First-principles data

## Li4MgPt2In in P-4m2
r2SCAN results
Pt 5d electron count per atom (filled states): 9.4
E$_{F}$-referenced center of mass of the occupied Pt 5d partial DOS: -3.05 eV
In 5s electron count per atom (filled states): 1.3
E$_{F}$-referenced center of mass of the occupied In 5s partial DOS: -5.95 eV
In 5p electron count per atom (filled states): 2.6
E$_{F}$-referenced center of mass of the occupied In 5p partial DOS: -2.83 eV

## C$_{11}$H$_{6}$F$_{5}$NO$_{2}$ in #2
r2SCAN+rVV10 results
C 2p electron count per atom (filled states): 2.4
occupied C 2p band center relative to the valence band maximum: -5.32 eV
H 1s electron count per atom (filled states): 0.6
occupied H 1s band center relative to the valence band maximum: -6.10 eV
O 2p electron count per atom (filled states): 4.6
occupied O 2p band center relative to the valence band maximum: -4.28 eV

## In$_{2}$LaRh$_{3}$ in #191
r2SCAN results
In 5s electron count per atom (filled states): 1.1
E$_{F}$-referenced center of mass of the occupied In 5s partial DOS: -6.11 eV
In 5p electron count per atom (filled states): 2.0
E$_{F}$-referenced center of mass of the occupied In 5p partial DOS: -3.04 eV

## C26H36NiO4P2 in P-1
r2SCAN+rVV10 results
P 3p electron count per atom (filled states): 2.6
occupied P 3p band center relative to the valence band maximum: -4.38 eV
O 2p electron count per atom (filled states): 4.7
occupied O 2p band center relative to the valence band maximum: -4.88 eV

## CaRh$_{4}$Zr$_{3}$ in #166
r2SCAN results
Zr 4d electron count per atom (filled states): 2.9
E$_{F}$-referenced center of mass of the occupied Zr 4d partial DOS: -2.98 eV
Rh 4d electron count per atom (filled states): 8.4
E$_{F}$-referenced center of mass of the occupied Rh 4d partial DOS: -2.96 eV

## CuSbTe$_{2}$ in #33
r2SCAN+rVV10 results
Te 5s electron count per atom (filled states): 1.8
occupied Te 5s band center relative to the valence band maximum: -11.71 eV
Te 5p electron count per atom (filled states): 4.4
occupied Te 5p band center relative to the valence band maximum: -3.26 eV

## Au$_{2}$BaLa in #123
r2SCAN results
Au 5d electron count per atom (filled states): 9.7
E$_{F}$-referenced center of mass of the occupied Au 5d partial DOS: -4.77 eV

## O$_{6}$PdSnSr$_{2}$ in #14
r2SCAN results
Pd 4d electron count per atom (filled states): 7.9
occupied Pd 4d band center relative to the valence band maximum: -3.64 eV
Sn 5s electron count per atom (filled states): 0.6
occupied Sn 5s band center relative to the valence band maximum: -7.08 eV
Sn 5p electron count per atom (filled states): 0.9
occupied Sn 5p band center relative to the valence band maximum: -4.31 eV

## Pd2AuAs in Cmcm
r2SCAN results
As 4p electron count per atom (filled states): 3.4
E$_{F}$-referenced center of mass of the occupied As 4p partial DOS: -5.04 eV

## Sc3Au2Ga4 in C2/m
r2SCAN results
Sc 3d electron count per atom (filled states): 1.8
E$_{F}$-referenced center of mass of the occupied Sc 3d partial DOS: -2.30 eV
Au 5d electron count per atom (filled states): 9.5
E$_{F}$-referenced center of mass of the occupied Au 5d partial DOS: -5.53 eV
Ga 4s electron count per atom (filled states): 1.1
E$_{F}$-referenced center of mass of the occupied Ga 4s partial DOS: -7.25 eV

## Ba$_{8}$InMg$_{2}$ in #12
r2SCAN results
Ba 5p electron count per atom (filled states): 6.0
E$_{F}$-referenced center of mass of the occupied Ba 5p partial DOS: -14.70 eV
In 5s electron count per atom (filled states): 1.7
E$_{F}$-referenced center of mass of the occupied In 5s partial DOS: -5.03 eV
In 5p electron count per atom (filled states): 3.6
E$_{F}$-referenced center of mass of the occupied In 5p partial DOS: -0.89 eV

## AgIn$_{2}$Mg$_{4}$Sr in #166
r2SCAN results
Ag 4d electron count per atom (filled states): 9.9
E$_{F}$-referenced center of mass of the occupied Ag 4d partial DOS: -5.51 eV
In 5s electron count per atom (filled states): 1.6
E$_{F}$-referenced center of mass of the occupied In 5s partial DOS: -5.74 eV
In 5p electron count per atom (filled states): 3.7
E$_{F}$-referenced center of mass of the occupied In 5p partial DOS: -2.07 eV

## CuO$_{3}$Se in #2
r2SCAN+U results
Cu 3d electron count per atom (filled states): 9.2
occupied Cu 3d band center relative to the valence band maximum: -3.48 eV
Se 4p electron count per atom (filled states): 2.1
occupied Se 4p band center relative to the valence band maximum: -5.06 eV
O 2p electron count per atom (filled states): 5.0
occupied O 2p band center relative to the valence band maximum: -3.23 eV

## MnO$_{6}$RhTi in #163
r2SCAN+U results
O 2p electron count per atom (filled states): 4.8
E$_{F}$-referenced center of mass of the occupied O 2p partial DOS: -3.76 eV

## Y4AgIn in P4/mmm
r2SCAN results
Y 4d electron count per atom (filled states): 2.1
E$_{F}$-referenced center of mass of the occupied Y 4d partial DOS: -1.29 eV
Ag 4d electron count per atom (filled states): 9.7
E$_{F}$-referenced center of mass of the occupied Ag 4d partial DOS: -5.19 eV
In 5s electron count per atom (filled states): 1.2
E$_{F}$-referenced center of mass of the occupied In 5s partial DOS: -5.69 eV

## Cl$_{6}$CrCsTl$_{2}$ in #14
r2SCAN+U+rVV10 results
Cs 5p electron count per atom (filled states): 6.0
occupied Cs 5p band center relative to the valence band maximum: -7.19 eV
Tl 6s electron count per atom (filled states): 1.9
occupied Tl 6s band center relative to the valence band maximum: -3.23 eV
Tl 6p electron count per atom (filled states): 0.8
Cr 3d electron count per atom (filled states): 4.4